## NaYO₂ (sodium yttrium oxide) (C2/c, monoclinic)
r²SCAN results
maximum phonon frequency ω_max at the Gamma point (no NAC): 555 cm⁻¹
dominant Raman peak position (120–400 cm⁻¹ window): 366 cm⁻¹
Raman scattering efficiency of the strongest peak in the 120–400 cm⁻¹ range: 17.0 10⁻⁹ per cm and steradian
fraction of the full spectrum's integrated Raman intensity due to the strongest line from 120 to 400 cm⁻¹: 14 %
total Raman scattering efficiency in the 120–400 cm⁻¹ range (excluding LO modes): 79.1 10⁻⁹ per cm and steradian